Simulation summary

Ag3Cu3Sn2 (space group Pm) was studied in DFT-PBEsol, where its conventional cell volume equals 128.6 Å³, its number of formula units Z equals 1 and its volume per atom equals 16.08 Å³. orthorhombic BaCe2ZnP4 (space group Cmcm) was studied in r2SCAN+rVV10, where its cell volume V (32 atoms) equals 793.9 Å³. Within DFT-r2SCAN, BaCaPb (space group Pnma) is found to have a volume of the unit cell (Z = 4) of 467.2 Å³. monoclinic PrNdSb4 (space group C2/m) was studied in rev-vdW-DF2, where its unit-cell volume (24 atoms) equals 706.8 Å³.